| Formula | System | Theory | Result |
|---|---|---|---|
| zincblende GeSi | cerium at the germanium position | r2SCAN with HSE06 band edges | (1+/0) charge transition level above the VBM 0.49 eV; (1+/0) charge transition level below the CBM 0.61 eV; (0/1-) charge transition level above the VBM 0.55 eV; (0/1-) charge transition level below the CBM 0.55 eV |
| 4H-carborundum | titanium interstitial | HSE | (4+/3+) charge transition level above the VBM 0.22 eV; (4+/3+) charge transition level below the CBM 2.92 eV; (3+/2+) charge transition level above the VBM 0.73 eV; (3+/2+) charge transition level below the CBM 2.41 eV; (2+/1+) charge transition level above the VBM 1.89 eV; (2+/1+) charge transition level below the CBM 1.25 eV |